Simulation summary

crystal; symmetry; system; functional; surface electron affinity (EA) [eV]
Ge3(PO4)F3(1-11); #1; terminated by F (out of OF) over O, from the bulk band edges; HSE06 hybrid DFT; 2.56
HgGa4Sb4Te; R3m; (01-120) surface, ending in HgGa4Sb4Te over HgGa4Sb4Te, from the bulk band edges; HSE06 hybrid DFT; 4.36
InGa2As2Sb(100); #119; 10.5 Å film; HSE12; 3.84
CoPO3F·3H2O(11-1); #2; terminated by 2 H over half a layer of O, half a layer of O and PO2FH2, from the bulk band edges; HSE06 hybrid DFT; 1.85
AgZn2GaSe4; I-42m; (001) surface, ending in half a plane of Zn over 2 Se, from the bulk band edges; HSE06 hybrid DFT; 4.03
In2GaAs3; I-4m2; (001) surface, ending in half a plane of Ga over As, from the bulk band edges; HSE06 hybrid DFT; 4.48
C3H12NNaO8P2(010); #2; terminated by O over H, from the bulk band edges; r²SCAN+rVV10; 1.59
Ca6Se5S; C2/m; (131) surface, ending in Ca6Se5S over Ca6Se5S, from the bulk band edges; HSE06 hybrid DFT; 2.20
PF5; I4/m; (100) surface, ending in half a plane of F over F, from the bulk band edges; r²SCAN+rVV10; 3.17
AlCrTaO6(110); #102; terminated by 3 O over Al2Cr2Ta2O6, from the bulk band edges; HSE06 hybrid DFT; 6.11
Sn2IF3(172); #63; terminated by Sn0.5I0.5 (out of Sn2IF3) over Sn1.5I0.5F3 (out of Sn2IF3) and Sn2IF3, from the bulk band edges; r2SCAN meta-GGA; 2.89
Ag2CdGeS4; Pna21; (110) surface, ending in S over Ag3GeS, from the bulk band edges; r2SCAN meta-GGA; 4.85
kesterite Cu2MgSnSe4(001); -; terminated by Cu (out of CuSn) over 2 Se, from the bulk band edges; r2SCAN meta-GGA; 5.98
La3InO6; Cmc21; (110) surface, ending in O over La, from the bulk band edges; r2SCAN meta-GGA; 1.90
LaY3O6(20-1); #5; terminated by LaO2 over Y2O, from the bulk band edges; r2SCAN meta-GGA; 0.74
K2IrF6; P-3m1; (0001) surface, ending in K over 3 F, from the bulk band edges; HSE06 hybrid DFT; 4.54